Nb6AlGaC2 [Amm2, #38]
functional: DFT-r2SCAN
unit-cell volume: 298.8 Å³
number of formula units Z: 2

NdCrO3 [Pm-3m]
functional: PET-OMat-S (machine-learned potential)
unit cell volume: 59.11 Å³
number of formula units Z: 1

ScAg [P4/nmm, #129]
functional: DFT-PBEsol
unit cell volume: 78.48 Å³
number of formula units Z: 2

Nb8Cu [I4/mmm, #139]
functional: vdW-DF2
unit cell volume: 336.0 Å³
number of atoms in the cell: 18